Calculated properties

1. YNiGa in P-62m: DFT (r2SCAN) magnetic moment per formula unit 0.00 μB
2. Zr3VS3Se5 in P3m1: rev-vdW-DF2 (remark: another spin order may be lower) magnetic moment per formula unit 1.11 μB
3. SrNb2Se4 in Cmm2: r²SCAN+rVV10 magnetic moment per formula unit 0.00 μB
4. Li3CeAs2 in P-3m1: DFT (r2SCAN) (remark: other calculations of this phase find no net moment) magnetic moment per formula unit 0.97 μB
5. Ga2V4O11 in P-1: r²SCAN+U (remark: the magnetic order is undecided) magnetic moment per formula unit 4.00 μB
6. SrRuRhSi2 in I-4m2: DFT (r2SCAN) magnetic moment per formula unit 0.00 μB
7. Ca2PuO5 in C2/c: r²SCAN+U magnetic moment per formula unit 0.00 μB
8. Sc30Si19 in P-31m: DFT (r2SCAN) magnetic moment per formula unit 0.00 μB
9. MnAu2 in I4/mmm: DFT (LDA) magnetic moment per formula unit 3.92 μB
10. NbCo2Pt in Fm-3m: LAK (remark: another spin order may be lower) magnetic moment per formula unit 3.76 μB
11. Ti7N8 in Fm-3m: DFT (r2SCAN) magnetic moment per formula unit 0.00 μB
12. AgSbF8 in C2/m: DFT (r2SCAN) magnetic moment per formula unit 0.00 μB
13. Na2CuF6 in P21/c: DFT (r2SCAN) magnetic moment per formula unit 0.00 μB
14. GdZnGa in P-6m2: DFT (r2SCAN) magnetic moment per formula unit 7.58 μB
15. M′-type neodymium orthotantalate: DFT (r2SCAN) (remark: 4f moments left out) magnetic moment per formula unit 0.00 μB
16. CsCl-type MnNi: DFT (r2SCAN) magnetic moment per formula unit 4.81 μB
17. Li2Mn4CdP4 in Pmm2: DFT (r2SCAN) magnetic moment per formula unit 0.00 μB
18. NaV4Fe3O12 in R-3: DFT (r2SCAN) (remark: another spin order may be lower) magnetic moment per formula unit 15.12 μB
19. ZrNbFe2Co2Ga2 in P-4m2: r²SCAN+rVV10 magnetic moment per formula unit 0.00 μB
20. TaNb14Fe in P4/mmm: DFT (r2SCAN) magnetic moment per formula unit 1.02 μB
21. MnFeNiO4 in Imma: vdW-DF2 magnetic moment per formula unit 1.00 μB
22. HoRhBi in P-62m: DFT (r2SCAN) (remark: 4f moments left out) magnetic moment per formula unit 0.00 μB
23. K2PtC6Sb2 in P-3m1: DFT (r2SCAN) magnetic moment per formula unit 0.00 μB
24. LaGaSe2 in Pm: r²SCAN+rVV10 magnetic moment per formula unit 0.00 μB
25. antiperovskite Nd3PbN: DFT (PBE) (remark: 4f moments left out) magnetic moment per formula unit 0.00 μB
26. Ti2CrN3 in C2/m: DFT (PBEsol) (remark: other calculations of this phase find no net moment) magnetic moment per formula unit 1.25 μB
27. dichromium pentoxide in Pnma: r²SCAN+U magnetic moment per formula unit 0.00 μB
28. MgAl4SiP6 in P21: DFT (r2SCAN) magnetic moment per formula unit 0.00 μB
29. CrCoSi in P63/mmc: WC (remark: another spin order may be lower) magnetic moment per formula unit 1.69 μB
30. kappa-carbide Fe3AlC: DFT (LDA) magnetic moment per formula unit 3.07 μB
31. Rb3KRu2O8 in P-3m1: DFT (r2SCAN) magnetic moment per formula unit 0.00 μB
32. Li2HgAlF8 in Cmmm: DFT (r2SCAN) magnetic moment per formula unit 0.00 μB